TaSn2 (101) (space group #140) (6.5-Å-thick slab) was studied in MS-PBEl (remark: doubtful: the cells may differ in a second way, such as a distortion that only some of them made, so their differences needn't come from the stated change), where its average DOS within approximately ±0.2 eV of the Fermi level equals 0.678 states/eV per atom. A Ho substitutional on Ba in BaSnS3 (space group #62) (in the growth environment that most promotes this defect) was studied in r²SCAN+rVV10 with HSE06 band edges (remark: further charges may be stable), where its ΔHf (EF = E_VBM + Eg/2) equals 0.28 eV. Within RPA+ on HSE06's orbitals, Ti migration by the interstitial mechanism in InP (zinc-blende, charge +2, unpaired electrons: 2) is found to have a migration barrier in all three dimensions of 1.15 eV. CdI2-type magnesium diiodide (at T = 300 K) was studied in r²SCAN+rVV10, where its median free path of the heat carriers equals 17 nm, its median heat-carrier speed equals 1.6 km s⁻¹ and its thermal-conductivity-weighted median phonon lifetime equals 10 ps.